SrCs2Br4 in I4/mmm; r2SCAN+rVV10; total magnetic moment: 0.00 μB per formula unit
Zr8N7 in C2/m; PBEsol; net magnetic moment: 0.00 μB per formula unit
Be6Zn4Ge3Si7N20 in Pm; HSE06; total magnetic moment: 0.00 μB/formula unit
TiMn2Rh3 in Cmmm; r2SCAN; magnetic moment: 9.2 μB per formula unit